{"compound": "fergusonite NbGdO₄", "method": "DFT-r2SCAN", "percentage of the positive CTE contribution offset by negative-Grüneisen modes at 300 K (r2SCAN) [%]": 0.00, "orientationally averaged coefficient of linear thermal expansion αL at 300 K from fully quasiharmonic r²SCAN calculations [ppm/°C]": 11.5}